{"formula": "AgBi3O6", "sg": "P2/m", "xc": "PBEsol+U", "unit-cell volume [Å³]": 150.5, "number of formula units Z": 1}
{"formula": "Ta2NbMo9", "sg": "Immm", "xc": "PET-OMAD-S (machine-learned potential)", "unit-cell volume [Å³]": 379.1, "number of atoms in the cell": 24}
{"formula": "B2NAs", "sg": "P-6m2", "xc": "DFT-LDA", "unit-cell volume (Z = 1) [Å³]": 51.25}
{"formula": "Ca2AuCuP2", "sg": "P-6m2", "xc": "HSE06 hybrid DFT", "unit-cell volume (Z = 1) [Å³]": 119.1}
{"formula": "SrMgSn", "sg": "Pnma", "xc": "r²SCAN+rVV10", "unit-cell volume (12 atoms) [Å³]": 350.8}
{"formula": "Nb2Pt9Zn", "sg": "P4/mmm", "xc": "r2SCAN meta-GGA", "unit-cell volume (Z = 1) [Å³]": 184.8, "volume per atom [Å³]": 15.40}
{"formula": "Sn6S2PoTe3", "sg": "C2/m", "xc": "PET-MAD-S 1.6 (machine-learned potential)", "unit-cell volume [Å³]": 736.7, "number of atoms in the cell": 24, "volume per atom [Å³]": 30.70}
{"formula": "CoCu", "sg": "P-3m1", "xc": "r2SCAN meta-GGA", "unit-cell volume (12 atoms) [Å³]": 135.6}
{"formula": "TiO2", "sg": "P3221", "xc": "MACE-MPA-0 (machine-learned potential)", "unit-cell volume [Å³]": 177.5, "number of formula units Z": 3}
{"formula": "Ca24RhRu5O36", "sg": "P-3", "xc": "r2SCAN meta-GGA", "unit-cell volume (Z = 1) [Å³]": 836.2}
{"formula": "InGa4P3NSb", "sg": "Cm", "xc": "PET-OMat-S (machine-learned potential)", "unit-cell volume [Å³]": 421.6, "number of formula units Z": 2}
{"formula": "Ce2Zn2Al4SiGe", "sg": "Amm2", "xc": "DFT (PBEsol)", "unit-cell volume [Å³]": 366.8, "number of formula units Z": 2}
{"formula": "Nb2Cr2C3", "sg": "Cmcm", "xc": "r2SCAN meta-GGA", "unit-cell volume [Å³]": 303.0, "number of formula units Z": 4, "volume per atom [Å³]": 10.82}
{"formula": "CrRh3", "sg": "Pm-3m", "xc": "DFT-LDA", "unit-cell volume (Z = 1) [Å³]": 51.16}
{"formula": "Nb15Fe16Sb16", "sg": "P-42m", "xc": "r2SCAN meta-GGA", "unit-cell volume (47 atoms) [Å³]": 835.2, "volume per atom [Å³]": 17.77}
{"formula": "Sc2B2Cl", "sg": "P63/mmc", "xc": "r²SCAN+rVV10", "unit-cell volume [Å³]": 129.7, "number of atoms in the cell": 10}
{"formula": "GaB2N2P", "sg": "I-4m2", "xc": "vdW-DF2", "unit-cell volume (Z = 2) [Å³]": 122.9, "volume per atom [Å³]": 10.24}
{"formula": "SnSi7", "sg": "I-42m", "xc": "DFT-LDA", "unit-cell volume [Å³]": 339.8, "number of formula units Z": 2, "volume per atom [Å³]": 21.24}
{"formula": "Mg6SiO8", "sg": "Fm-3m", "xc": "PET-OMat-S (machine-learned potential)", "unit-cell volume [Å³]": 594.5, "number of formula units Z": 4}
{"formula": "C26H36Al2Cl6N2", "sg": "P-1", "xc": "r²SCAN+rVV10", "unit-cell volume [Å³]": 730.8, "number of atoms in the cell": 72, "volume per atom [Å³]": 10.15}
{"formula": "TiNF (titanium nitride fluoride)", "sg": "Imma", "xc": "r²SCAN+rVV10", "unit-cell volume (12 atoms) [Å³]": 148.3}
{"formula": "Sc2HfAg", "sg": "P4/mmm", "xc": "DFT (PBEsol)", "unit-cell volume (Z = 1) [Å³]": 82.76}
{"formula": "K2CdZrO4", "sg": "I-4", "xc": "DFT-LDA", "unit-cell volume [Å³]": 280.7, "number of atoms in the cell": 16, "volume per atom [Å³]": 17.54}
{"formula": "Pt2SnPb", "sg": "P-6m2", "xc": "r2SCAN meta-GGA", "unit-cell volume (Z = 1) [Å³]": 84.99}
{"formula": "Ag2HgSnS2Te2", "sg": "Fmm2", "xc": "r²SCAN+D3(BJ)", "unit-cell volume [Å³]": 914.5, "number of formula units Z": 4}
{"formula": "HgNi3XeO8", "sg": "R-3m", "xc": "r²SCAN+U", "unit-cell volume (hexagonal axes) [Å³]": 558.1, "number of atoms in the cell": 39}
{"formula": "Mg3Ir8Tl4Sn3", "sg": "P4/mmm", "xc": "r2SCAN meta-GGA", "unit-cell volume [Å³]": 318.8, "number of formula units Z": 1}
{"formula": "ZrCl (zirconium monochloride)", "sg": "R-3m", "xc": "PBE+D3(BJ)", "unit-cell volume (hexagonal axes) [Å³]": 266.1, "number of atoms in the cell": 12, "volume per atom [Å³]": 22.17}
{"formula": "PtMg2", "sg": "Fm-3m", "xc": "DFT (PBEsol)", "unit-cell volume (Z = 4) [Å³]": 240.4, "volume per atom [Å³]": 20.03}
{"formula": "Lu3AlO6", "sg": "R-3", "xc": "r2SCAN meta-GGA", "unit-cell volume (hexagonal axes, Z = 6) [Å³]": 747.6, "volume per atom [Å³]": 12.46}
{"formula": "MnFe3O2(PO4)2", "sg": "P21/c", "xc": "r²SCAN+U", "unit-cell volume (32 atoms) [Å³]": 361.3}
{"formula": "Pt4Hg", "sg": "R-3m", "xc": "DFT-LDA", "unit-cell volume (hexagonal axes) [Å³]": 232.4, "number of atoms in the cell": 15}